Computed values

monoclinic Sr<sub>4</sub>O<sub>2</sub>SBr<sub>2</sub> [C2/m, no. 12]
functional: GGA-PBEsol
remark: doubtful: two programs disagree under PBEsol
unit-cell volume (Z = 2): 467.9 Å³